First-principles data

## Cs2HgClBr3 (space group Immm), -0.5% biaxial strain in the (100) plane
r²SCAN results
longest distance from Cl to its first shell of neighbours: 2.772 Å
strain normal to the (100) plane: 0.407 %

## eriochalcite (H4CuO2Cl2)
r²SCAN+D3(BJ) results
longest distance from Cl to its first shell of neighbours: 2.288 Å